DFT results

Ti5Ru4In (No. 123)
functional: r2SCAN meta-GGA
spectral reflectance R(λ) at 450 nm: 61 %
spectral reflectance R(λ) at 550 nm: 59 %
spectral reflectance R(λ) at 633 nm: 57 %
spectral reflectance R(λ) at 650 nm: 57 %

TaVMo2B4 (No. 38)
functional: r2SCAN meta-GGA
spectral reflectance R(λ) at 450 nm: 47 %
spectral reflectance R(λ) at 550 nm: 51 %
spectral reflectance R(λ) at 633 nm: 55 %
spectral reflectance R(λ) at 650 nm: 55 %